formula; space group; functional; result
SrAu₅Zn; I4̄m2; DFT-LDA; cell volume (14 atoms) 261.9 Å³
ordered Ta₀.₅Nb₀.₅C; R3̄m; DFT (PBEsol); "cell volume (hexagonal axes) 265.8 Å³; number of atoms in the cell 24"